Sr3IrO6 (R-3), for T = 600 K; DFT (r2SCAN); κph ∥ a: 3.1 W m⁻¹ K⁻¹; lattice thermal conductivity along the b axis: 3.1 W m⁻¹ K⁻¹; κph ∥ c: 2.6 W m⁻¹ K⁻¹
film of Cr (110) on La2O3 (0001); r²SCAN+rVV10 with HSE06 band edges; n-type SBH: 0.828 eV
In3NAsSb (Cm); r²SCAN+D3(BJ); density of electronic states g(E) within roughly 0.4 eV on either side of the Fermi level: 0.106 states/eV per atom
alpha-Nb2C (Pnma); DFT (r2SCAN); formation energy per atom: -0.59 eV/atom; vs measured: Nb2C (phase not stated): formation enthalpy -45.4 kcal/mol, or -0.656 eV/atom (298 K)
TiNbMoSi (P4mm); r²SCAN+rVV10; formation energy per atom: -0.39 eV/atom
PrHoS3 (Cmcm); r²SCAN shifted to the HSE06 gap (remark: 4f levels left out); computed optical absorption onset relative to Eg: 1.01 eV; direct absorption onset at α = 10 μm⁻¹: 3.13 eV; coefficient of direct absorption for 589 nm light: 0.051 per μm; ideal PCE at 0.5 μm absorber thickness (direct transitions only): 8.0 %
BaPtRuO6 (P312); DFT (r2SCAN); net magnetic moment μ: 0.22 μ_B/atom
Cd2OTe (I-42d); HSE06 with spin–orbit coupling; thermoelectric power of the undoped crystal at 300 K: -568 uV/K; thermoelectric power of the undoped crystal at 600 K: -265 uV/K; thermoelectric power of the undoped crystal at 900 K: -180 uV/K